With an estimate of Ce³⁺'s light (r2SCAN+U ΔSCF and a learned potential's force constants), we obtain for LaB2O4Cl (P-1, No. 2) a Ce(III) luminescence Stokes shift (est.) of 0.32 eV and an est. emission FWHM per band (Ce³⁺ doublet, 300 K) of 226 meV.
Calculations on the calcium iridium manganese silicide CaIrMnSi2 (I-4m2, No. 119) with r²SCAN yield a volumetric mass density of 6.904 g/cc, an average nearest-neighbor distance of 2.544 Å, an a of 3.989 Å, a lattice parameter c of 10.38 Å and a ⟨d_NN⟩ (Mn site, 4-fold coordination) of 2.410 Å.
With r²SCAN, we obtain for Nd3NaGeS7 (P6_3, No. 173) a Ge NQCC (absolute value) of 11.9 MHz and a Ge NQR frequency ν_NQR (highest line) of 1.98 MHz.
With r²SCAN, we obtain for the Mn-Fe-Zn compound MnFe2Zn6 (C2/m, No. 12) a Mn 3d PDOS per atom integrated over occupied states of 5.8, a mean energy of the filled manganese 3d states measured from the Fermi level of -2.66 eV, a Fe 3d PDOS per atom integrated over occupied states of 6.9, a mean energy of the filled iron 3d states measured from the Fermi level of -2.37 eV, a Zn 3d PDOS per atom integrated over occupied states of 10 and a mean energy of the filled zinc 3d states measured from the Fermi level of -7.79 eV.